Calculations on the 99Ru Mössbauer parameters of Mo$_2$RuSi [Immm] with r2SCAN yield a Ru Mössbauer isomer shift with respect to ruthenium metal of -0.34 mm/s, a Ru quadrupole coupling constant of 0.64 mm/s, a principal component of the electric field gradient at the ruthenium site of 8.23 ×10²¹ V/m² and a η of the EFG at Ru of 0.15.
Calculations on scandium sesquiselenide [C2/c] with r2SCAN yield a hydrostatic pressure coefficient of the energy gap of -60.8 meV/GPa, a calculated V(dE_g/dV) of 3.28 eV, a calculated volume deformation potential of the minimum direct band gap of 2.70 eV and a bulk modulus (K) of 53.9 GPa.
Calculations on SrCaSi [P4/nmm] with r2SCAN shifted to the HSE06 gap yield a calculated absorption edge offset above E$_g$ of 0.12 eV, a direct optical absorption onset E$_{onset}$ at 10 μm⁻¹ of 1.30 eV, an absorption coefficient at 589 nm from direct transitions of 12 per μm and a limiting efficiency of a 0.5-micrometre-thick solar cell based on the direct absorption spectrum of 25.9 %.
Calculations on As on Se's site in Ta2Pd3Se8 [Pbam] (site 4g at 0.03 0.84 0) with r2SCAN with HSE06 band edges yield a (0/-) charge transition level above the VBM of 0.49 eV and a (0/-) charge transition level below the CBM of 0.75 eV.
Calculations on α-cupric molybdate (temperature: 300) with Boltzmann equation in PET-OMat, on a structure that the potential relaxed and DFT didn't yield a mean relative phonon linewidth at room temperature (BTE, machine-learning potential) of 5.45 %, a κ$_C$/(κ$_P$ + κ$_C$) at room temperature (phonon BTE, ML potential) of 42.64 %, a MLIP-BTE ratio of four-phonon to total scattering for heat-conducting modes at room temperature of 22.1 % and a thermal-conductivity-weighted median phonon mean free path at room temperature from the BTE with a machine-learning interatomic potential of 6.8 nm.
Calculations on negative charge carriers (e⁻) in La$_2$Ta$_2$O$_7$F$_2$ [C2/m] with r2SCAN+SOC yield a thermopower at 900 K for a doping level of 1e+18 cm⁻³ of -771 μV K⁻¹, a thermopower at 900 K for a doping level of 1e+19 cm⁻³ of -573 μV K⁻¹, a thermopower at 900 K for a doping level of 1e+20 cm⁻³ of -374 μV K⁻¹ and a thermopower at 900 K for a doping level of 1e+21 cm⁻³ of -170 μV K⁻¹.
Calculations on the BeTe(110)/Si(110) heterojunction, lattice match 3 with r2SCAN+rVV10 (remark: this method missed its lab check) yield a valence band offset (film relative to the substrate) of -0.27 eV and a conduction band offset (film relative to the substrate) of 1.01 eV.
Calculations on BaPd$_2$In$_2$Ga [P4/mmm] with r2SCAN yield a principal component of the electric field gradient at the barium site of -2.68 ×10²¹ V/m², a η of the EFG at Ba of 0.00, a size of the Ba NMR quadrupolar coupling C$_Q$ of 15.3 MHz, a max. NQR freq. (Ba) of 7.63 MHz, a principal component of the electric field gradient at the palladium site of -0.90 ×10²¹ V/m² and a η of the EFG at Pd of 0.09.
Calculations on LiBi$_2$PdO$_6$ [R3] with r2SCAN yield a ΔE$_f$ of -1.12 eV/atom.
With HSE06, we obtain for WRb2Br4Cl2 [No. 12] a size of the largest magnetic moment inside any tungsten atomic sphere of 1.20 μB.
With r2SCAN with independent particles and HSE06's gap, at long wavelengths, we obtain for double perovskite Sr2AlTaO6 [Fm-3m] a long-wavelength birefringence in the independent-particle approximation of 0.000 and a long-wavelength refractive index (IPA) of 1.97.
With r2SCAN, we obtain for Zr$_4$PdPt$_3$ [Pm] an imaginary dielectric function ε$_2$ (interband only) at 0.5 eV of 57, an imaginary dielectric function ε$_2$ (interband only) at 0.75 eV of 38, an imaginary dielectric function ε$_2$ (interband only) at 1 eV of 29, an imaginary dielectric function ε$_2$ (interband only) at 1.25 eV of 26, an imaginary dielectric function ε$_2$ (interband only) at 1.5 eV of 25 and an imaginary dielectric function ε$_2$ (interband only) at 2 eV of 20.
Calculations on P63mc CdS(10-10) on P-3m1 La2O3(01-11) with r2SCAN+rVV10 yield a W$_{sep}$ of 0.733 J m⁻², a minimum distance across the interface d$_{min}$ of 2.18 Å and an interface dipole (ID) of 1.56 eV.
With PBEsol, we obtain for the Dy$_2$CuGa(110) surface [P4/mmm] (4.9 Å thin film) (remark: not the ground state) a surface energy γ of 0.97 J m⁻².
With r2SCAN+rVV10, we obtain for rhombohedral CuAlO$_2$(01$\bar{1}$2) grown on VFeSb(100) a W$_{sep}$ of 1.28 J m⁻², a minimum distance across the interface d$_{min}$ of 2.07 Å and an interface dipole (ID) of -0.03 eV.
Calculations on the zinc metaborate(211) surface [I$\bar{4}$] with r2SCAN yield a surface energy γ of 1.32 J m⁻².